Simulation summary

HSE06+D3 predicts that In4Sb3As in P-43m has a total magnetic moment per formula unit of 0.00 μB.
DFT-PBE gives HPC-bismuth oxide a total magnetic moment per formula unit of 0.00 μB.
DFT-r2SCAN predicts that ZnHfO3 in R-3c has a total magnetic moment per formula unit of 0.00 μB.
DFT-HSE06 predicts that rock-salt ScAs in Fm-3m has a total magnetic moment per formula unit of 0.00 μB.